Calculated properties

Calculations on BaLaZnNbO6 [P1] with HSE06 yield a calculated band gap E_g of 4.8 eV.